When NiCr2O4 (spinel, Fd-3m) is measured, the optical gap is 1.8 eV (ceramic, 298 K, direct-transition plot, UV-Vis absorption). nickel(II) chromite (space group No. 46) was studied in r2SCAN+U, where its calculated band-gap energy equals 2.33 eV.
maleevite (BaSi₂B₂O₈) was studied in r2SCAN + spin-orbit coupling, where its hole-band spin splitting equals 0.00 meV, its valence-band spin-splitting coefficient α equals 0.00 eV Å, its energy separation of the spin-split conduction bands equals 0.00 meV and its conduction band spin splitting parameter α_c equals 0.00 eV Å.
Within DFT-PBEsol, L12-ordered Cu₃Ag is found to have a mean density of states in a window of roughly ±0.2 eV centred on E_F of 0.307 states/eV per atom, a VRH shear modulus G of 49.95 GPa, an aggregate Young's modulus Y (VRH) of 134.8 GPa, an elastic stiffness c11 of 184.8 GPa, an elastic stiffness c12 of 131.6 GPa and an elastic stiffness c44 of 76.03 GPa.
Within DFT-HSE06, CdCON₂H₄Cl₂ (space group No. 2) is found to have a calculated E_g (direct) of 5.37 eV and a calculated band-gap energy (incl. SOC) of 5.26 eV.
Within DFT-r2SCAN, Ga₄AlP₂N₂Sb (space group No. 44) is found to have a mean density of states in a window of roughly ±0.4 eV centred on E_F of 0.086 states/eV per atom and a largest normal-mode wavenumber at the simulation cell's Brillouin-zone center of 648.7 1/cm.
Within DFT-r2SCAN, ThCd2SiP4 (space group I-42m) is found to have a density of 5.90 g/cc, a formation energy with respect to competing phases of 129 meV atom⁻¹, a cohesive energy per atom of 3.81 eV per atom and a Fermi-level density of states of 0.04 per eV per atom.
the Ca-Mg-Au-Ga compound CaMgAuGa (space group No. 38) was studied in DFT-r2SCAN, where its ρλ along the worst axis equals 22.3 ×10⁻¹⁶ Ω m².
ordered In₀.₄Al₀.₆As₀.₆Sb₀.₄ (space group No. 44) was studied in vdW-DF-cx, where its calculated direct band gap equals 0.413 eV.
rubidium potassium magnesium chloride (RbK₂MgCl₅) (space group No. 71) was studied in r2SCAN+rVV10, where its m_e* along a equals 0.44 m_0, its m_e*[001] equals 0.44 m_0 and its electron m* (∥ b) equals 0.50 m_0.
the Co-Ga compound Co₃Ga (space group No. 139) was studied in DFT-r2SCAN, where its bulk elastic modulus equals 171 GPa.
magnesium ruthenium phosphide (MgRu₂P) (space group No. 63) was studied in DFT-r2SCAN, where its atomic volume equals 14.3 Å3/atom.
Within DFT-r2SCAN, lanthanum tungsten oxide (La₆WO₁₂) (space group No. 148) is found to have a Fröhlich coupling constant α for electrons of 9.44 and a mean polar LO phonon energy of 65 meV.
Within r2SCAN+rVV10, C₁₄H₃₂CaN₁₀O₁₆ (space group No. 2) is found to have an effective hole mass along a direction 2° from the a axis of 21 m_0.
Within DFT-r2SCAN, the (100) surface of Y5Rh2O12 (space group C2/m) (ending in 2 Y over 2 O) is found to have a half the trace of the surface stress tensor (tensile positive) of -0.3 N/m.
Within r2SCAN+U, NaTl₃Cu₄Te₂O₁₂ (space group No. 12) is found to have a maximum integrated spin magnetization within an atomic sphere of 0.68 μ_B and an energy change from the most favourable altermagnetic order to the most favourable competing order of -1.9 meV per magnetic atom.
CaGeSe₂ (space group No. 123) was studied in DFT-r2SCAN, where its modulus of rigidity equals 35.5 GPa, its E equals 88.2 GPa, its transverse contraction ratio equals 0.24, its density equals 4.61 g/cc, its B equals 56.7 GPa and its universal anisotropy equals 1.0.
CuAl₂CrTi₂S₈ (space group No. 8) was studied in DFT-HSE06, where its calculated band-gap energy equals 1.18 eV.
Within r2SCAN+U+rVV10, RbTlFe2Br8 (space group P-1) is found to have an atomic volume of 35.8 Å3/atom.
Within DFT-r2SCAN, the Ba-Sr-In compound BaSrIn (space group No. 107) is found to have an average Ba Bader charge of 0.88 e, an average Sr Bader charge of 1.00 e and an average In Bader charge of -1.88 e.
amorphous Si27Al21Te52 oxide was studied in r2SCAN+rVV10 (remark: a learned potential made the glass), where its constant-volume specific heat (harmonic approximation, 100 K) equals 0.201 kJ/(kg K), its constant-volume specific heat (harmonic approximation, 150 K) equals 0.290 kJ/(kg K), its constant-volume specific heat (harmonic approximation, 200 K) equals 0.361 kJ/(kg K), its constant-volume specific heat (harmonic approximation, 250 K) equals 0.417 kJ/(kg K), its constant-volume specific heat (harmonic approximation, 300 K) equals 0.461 kJ/(kg K) and its constant-volume specific heat (harmonic approximation, 400 K) equals 0.523 kJ/(kg K).
Within r2SCAN+rVV10 shifted to the HSE06 gap, BiBr₂Cl (space group No. 12) is found to have an absorption threshold for vertical transitions at α = 1 μm⁻¹ of 3.75 eV, a calculated absorption edge offset above E_g of 0.15 eV, an absorption threshold for vertical transitions at α = 10 μm⁻¹ of 4.14 eV, an α at 589 nm (direct transitions only) of 0.00 per μm and an ideal solar cell efficiency for a 0.5 μm thick absorber with direct absorption only of 0.4 %.
Within DFT-PBEsol, the Y-Hg compound YHg₂ (space group No. 189) is found to have a formation energy from the elements of -0.56 eV per atom.
barium magnesium gallium germanide (BaMg₂GaGe) (space group No. 107) was studied in DFT-r2SCAN, where its hyperbolic bandwidth equals 0.21 eV and its mean imaginary part of the interband dielectric function from 800 to 2500 nm equals 17.
a gallium(010) coating on molybdenum diboride (101̄4) was studied in r2SCAN+rVV10, where its ideal work of separation equals 2.59 J/m², its interfacial work of adhesion (bounded above by 2γ of the metal) equals 2.59 J/m², its contact angle equals 16 ° and its metal–substrate distance equals 1.83 Å.